Calculated properties

At the r²SCAN level, a Hg3S2Se(010) slab (Cmc2_1, #36) (3.6 Å thick layer) shows a mean distance to the nearest neighbour of 2.496 Å, a distance between the film's outermost nuclei of 2.048 Å and a shortest distance between two atoms of 2.471 Å. According to r²SCAN, α-SnS (+2% strain along [001], no Poisson relaxation) has a mean distance to the nearest neighbour of 2.637 Å, a shortest distance from S to its first shell of neighbours of 2.637 Å and a longest distance from S to its first shell of neighbours of 2.641 Å. According to HSE, SrAsH (R3m, #160) (+1.5% equibiaxial strain in (0001), other strain components zero) has a mean distance to the nearest neighbour of 1.963 Å, a shortest distance from As to its first shell of neighbours of 1.545 Å and a longest distance from As to its first shell of neighbours of 1.545 Å. According to r²SCAN, TiTa2Mo (F-43m, #216) (lattice fixed to that of TiV2Mo) has a mean distance to the nearest neighbour of 2.664 Å and a mean distance from the Ta site to its 8 nearest neighbours of 2.664 Å.